Computed values

At the GW (G0W0 from r²SCAN) level, Cu6TaVSe8 [P-4m2] shows a calculated electronic band gap of 1.6 eV.
According to HSE06+D3(BJ), C4H6N2Te2Ge [Pmmn] (at 4 GPa) has a calculated electronic band gap of 2.8 eV.